DFT results

When Cd2Sn2Sb3As (C2) is calculated with HSE06 with spin–orbit coupling, the σ/τ (no doping, third principal direction, T = 300 K) is 0.17 ×10¹⁸ per Ω m s, the σ/τ (no doping, third principal direction, T = 600 K) is 0.63 ×10¹⁸ per Ω m s and the σ/τ (no doping, third principal direction, T = 900 K) is 1.3 ×10¹⁸ per Ω m s. When AgHg2BSe4 (I-4) is calculated with HSE06 with spin–orbit coupling, the a-axis electrical conductivity per relaxation time σ/τ of the undoped material at 300 K is 7.9e-06 ×10¹⁸ per Ω m s, the a-axis electrical conductivity per relaxation time σ/τ of the undoped material at 600 K is 0.0093 ×10¹⁸ per Ω m s, the a-axis electrical conductivity per relaxation time σ/τ of the undoped material at 900 K is 0.14 ×10¹⁸ per Ω m s, the c-axis electrical conductivity per relaxation time σ/τ of the undoped material at 300 K is 5.2e-06 ×10¹⁸ per Ω m s, the c-axis electrical conductivity per relaxation time σ/τ of the undoped material at 600 K is 0.0063 ×10¹⁸ per Ω m s and the c-axis electrical conductivity per relaxation time σ/τ of the undoped material at 900 K is 0.095 ×10¹⁸ per Ω m s.